DFT results

At the r2SCAN+U level, Sr3FeScO6 (No. 167) shows a root-mean-square displacement of oxygen along the c axis at 298 K of 0.077 Å and an rms vibrational amplitude of oxygen in a direction perpendicular to c at 298 K of 0.086 Å. At the r²SCAN level, CaRhO3 (No. 63) shows an rms vibrational amplitude of Ca in the a direction at 298 K of 0.066 Å, a b-axis RMS displacement of Ca at 298 K of 0.077 Å, a root-mean-square displacement of calcium along the c axis at 298 K of 0.082 Å, an rms vibrational amplitude of Rh in the a direction at 298 K of 0.049 Å, a b-axis RMS displacement of Rh at 298 K of 0.055 Å and a root-mean-square displacement of rhodium along the c axis at 298 K of 0.053 Å. According to r²SCAN, AgHg2AlS4 (I-42m) has a root-mean-square displacement of sulfur along the c axis at 298 K of 0.129 Å and an rms vibrational amplitude of sulfur in a direction perpendicular to c at 298 K of 0.128 Å. At the r2SCAN+U level, Sr4FeRuO8 (Cmmm) shows an rms vibrational amplitude of Sr in the a direction at 298 K of 0.087 Å, a b-axis RMS displacement of Sr at 298 K of 0.067 Å, a root-mean-square displacement of strontium along the c axis at 298 K of 0.088 Å, an rms vibrational amplitude of Fe in the a direction at 298 K of 0.059 Å, a b-axis RMS displacement of Fe at 298 K of 0.072 Å and a root-mean-square displacement of iron along the c axis at 298 K of 0.059 Å. According to r2SCAN+U, Ca2Ni3O8 (No. 12) has an rms vibrational amplitude of Ca in the a direction at 298 K of 0.072 Å, a b-axis RMS displacement of Ca at 298 K of 0.075 Å, a root-mean-square displacement of calcium along the c axis at 298 K of 0.076 Å, an rms vibrational amplitude of Ni in the a direction at 298 K of 0.062 Å, a b-axis RMS displacement of Ni at 298 K of 0.057 Å and a root-mean-square displacement of nickel along the c axis at 298 K of 0.055 Å. At the r2SCAN+rVV10 level, Rb2NaP (No. 194) shows a root-mean-square displacement of rubidium along the c axis at 298 K of 0.158 Å, an rms vibrational amplitude of rubidium in a direction perpendicular to c at 298 K of 0.168 Å, a root-mean-square displacement of sodium along the c axis at 298 K of 0.187 Å, an rms vibrational amplitude of sodium in a direction perpendicular to c at 298 K of 0.156 Å, a root-mean-square displacement of phosphorus along the c axis at 298 K of 0.150 Å and an rms vibrational amplitude of phosphorus in a direction perpendicular to c at 298 K of 0.125 Å. At the r2SCAN+rVV10 level, BaCaMgBi2 (No. 36) shows an rms vibrational amplitude of Mg in the a direction at 298 K of 0.107 Å, a b-axis RMS displacement of Mg at 298 K of 0.114 Å, a root-mean-square displacement of magnesium along the c axis at 298 K of 0.132 Å, an rms vibrational amplitude of Bi in the a direction at 298 K of 0.096 Å, a b-axis RMS displacement of Bi at 298 K of 0.105 Å and a root-mean-square displacement of bismuth along the c axis at 298 K of 0.117 Å. According to r2SCAN+rVV10, Ba2SrB2S6 (No. 12) has an rms vibrational amplitude of Ba in the a direction at 298 K of 0.104 Å, a b-axis RMS displacement of Ba at 298 K of 0.132 Å, a root-mean-square displacement of barium along the c axis at 298 K of 0.131 Å, an rms vibrational amplitude of Sr in the a direction at 298 K of 0.106 Å, a b-axis RMS displacement of Sr at 298 K of 0.134 Å and a root-mean-square displacement of strontium along the c axis at 298 K of 0.121 Å.